DFT results

r2SCAN meta-GGA gives AlAu₂Ca₂ [C2/m] an E above hull of 43 meV/atom, a crystal binding energy relative to isolated atoms of 3.67 eV atom⁻¹, a DOS(E_F) of 0.63 per eV per atom, a band value of the electronic specific heat coefficient of 7.45 mJ/(mol K²), a ρ_calc of 7.11 g/cm³ and a formation energy with SOC of -0.773 eV atom⁻¹.
r2SCAN meta-GGA predicts that Rh₃Sr₂Ge [R3̄m] has an E above hull of 9 meV/atom, a crystal binding energy relative to isolated atoms of 4.49 eV atom⁻¹, a DOS(E_F) of 0.49 per eV per atom, a band value of the electronic specific heat coefficient of 6.84 mJ/(mol K²) and a ρ_calc of 8.11 g/cm³.